DFT results

At the r²SCAN+rVV10 with HSE06 band edges level, CdO(100)/PrNbO4(110) (remark: 4f levels left out) shows a VBO (CdO relative to PrNbO4) of 0.76 eV and a CBO (CdO relative to PrNbO4) of -3.60 eV.
According to r²SCAN+rVV10 with HSE06 band edges, Fm-3m KF(100) on Fm-3m MgS(100), fit 2 has a VBO (KF relative to MgS) of -4.50 eV and a CBO (KF relative to MgS) of 0.0613 eV.